Computed values

* tetragonal Ti$_5$Ni$_3$ (#123), biaxially strained by -1.2% in the (001) plane: r²SCAN out-of-plane strain ε$_⊥$ for the (001) orientation 1.745 %
* orthorhombic Ba$_2$Ta$_2$O$_7$ (#74), +1.2% [001]/[010] shear strain: PET-MAD-S 1.6 (machine-learned potential) strain energy per atom 0.596 meV/atom, stress in shear 1.101 GPa
* tetragonal YPt$_7$Sn$_2$Ge$_2$ (#139): r²SCAN reflectivity at 450 nm 58 %, reflectivity at 550 nm 54 %, reflectivity at 633 nm 54 %, reflectivity at 650 nm 54 %
* non-crystalline Ge$_{20}$Se$_{42}$Te$_{38}$: r2SCAN+rVV10 (remark: a learned potential made the glass) harmonic phonon specific heat at 500 K 0.255 J g⁻¹ K⁻¹, harmonic phonon specific heat at 600 K 0.256 J g⁻¹ K⁻¹
* monoclinic VFe$_6$Al$_5$ (#12): r²SCAN elastic constant C$_{46}$ 9.5 GPa
* rhombohedral CaZnAl (#166): r²SCAN mean atoms-in-molecules (AIM) charge on Ca 1.28 e, mean atoms-in-molecules (AIM) charge on Zn -0.82 e, mean atoms-in-molecules (AIM) charge on Al -0.47 e
* triclinic C$_{16}$H$_{13}$BrN$_2$O$_2$ (#2): r2SCAN+rVV10 V$_{zz}$ at the Br nucleus 73.8 ×10²¹ V/m², asymmetry parameter η of the Br EFG tensor 0.10, magnitude of C$_Q$(Br) 551 MHz, frequency of the uppermost Br NQR line 276 MHz
* orthorhombic Ca$_2$Y$_4$Au$_4$ZnAgIn$_6$ (#44): r²SCAN enthalpy of formation -0.74 eV per atom
* rhombohedral Fe$_5$Ni$_3$ (#155): r2SCAN+rVV10 net magnetization 2.08 μB/atom [experiment: Fe0.625Ni0.375 (alloy): saturation moment per atom = 1.914 μB (2 K, mean moment, mainly fcc)]
* amorphous Al48Hf33Ti19 oxide: r2SCAN+rVV10 (remark: a learned potential made the glass) harmonic phonon specific heat at 100 K 0.154 J g⁻¹ K⁻¹, harmonic phonon specific heat at 150 K 0.249 J g⁻¹ K⁻¹, harmonic phonon specific heat at 200 K 0.330 J g⁻¹ K⁻¹, harmonic phonon specific heat at 250 K 0.393 J g⁻¹ K⁻¹, harmonic phonon specific heat at 300 K 0.442 J g⁻¹ K⁻¹, harmonic phonon specific heat at 400 K 0.507 J g⁻¹ K⁻¹
* tetragonal LaY$_2$MgO (#123): r²SCAN distance between the nearest yttrium and oxygen atoms 2.42 Å, distance between the nearest lanthanum and oxygen atoms 2.56 Å, distance between the nearest lanthanum and magnesium atoms 3.43 Å
* triclinic Tl$_2$BiAuCl$_6$ (#1): r2SCAN+rVV10 enthalpy of formation -1.03 eV per atom
* P in place of Si at the interface of TiN(111) on Si(111), 0.65×10¹⁴ per cm²: r²SCAN (remark: an idealized interface; this method failed its lab check) change in the conduction-band Schottky barrier with dopant segregation (doped − undoped) -0.02 eV
* NaYGeCl6 (P-31c): r2SCAN+rVV10 in-plane electron effective mass m*$_{ab}$ 4.5 m_e, m$_e$* along c 6.9 m_e
* hexagonal ThTiSi$_3$ (#194): r²SCAN K$_0$ 124 GPa
* tetragonal ScMn$_2$Pt$_9$(111) surface (#123): r²SCAN specific surface energy 2.06 J m⁻²
* Sr3CaAu6Sn4 (R-3m): r²SCAN imaginary part of the interband dielectric function at 3 eV 7.7, imaginary part of the interband dielectric function at 5 eV 6.5
* tetragonal Ni$_6$GeSi (#123): r²SCAN C$_{abs}$/V of a small sphere in water (400–700 nm) 16 μm²/μm³, C$_{abs}$/V of a small sphere in water (700–1350 nm) 2.2 μm²/μm³
* FeTi4(PO4)6 (C2): r2SCAN+U saturation magnetization 0.10 T
* orthorhombic Ce2NSBr2 (Pmc21): r2SCAN+rVV10 V$_{zz}$ at the N nucleus -1.17 ×10²¹ V/m², asymmetry parameter η of the N EFG tensor 1, magnitude of C$_Q$(N) 0.576 MHz, frequency of the uppermost N NQR line 0.576 MHz, V$_{zz}$ at the S nucleus 1.29 ×10²¹ V/m², asymmetry parameter η of the S EFG tensor 0.35
* ScRuGe2 (Pbam), (010) surface, ending in half a plane of Ru over 2 Sc: r²SCAN scalar surface stress ½ Tr f (positive if tensile) 1.3 N/m
* tetragonal BaMnSi (#129): r2SCAN+rVV10 distance between the nearest manganese and silicon atoms 2.61 Å, distance between the nearest barium and silicon atoms 3.34 Å
* hexagonal Pr$_3$UO$_6$Cl$_3$ (#176): r²SCAN number of 2p electrons per oxygen atom in filled states 4.7, oxygen 2p band centre (filled states only, valence band top at zero) -2.61 eV, number of 3p electrons per chlorine atom in filled states 5.4, chlorine 3p band centre (filled states only, valence band top at zero) -2.49 eV
* orthorhombic Ni$_6$PdPt$_5$ (#71): r²SCAN mean atoms-in-molecules (AIM) charge on Ni 0.41 e, mean atoms-in-molecules (AIM) charge on Pd -0.17 e, mean atoms-in-molecules (AIM) charge on Pt -0.45 e